Computed values

| crystal | symmetry | theory | mean Bader charge (K) [e] | mean Bader charge (Lu) [e] | mean Bader charge (Si) [e] | mean Bader charge (O) [e] |
|---|---|---|---|---|---|---|
| K3LuSi3O9 | Pmn21 | r²SCAN | 0.87 | 2.27 | 3.31 | -1.65 |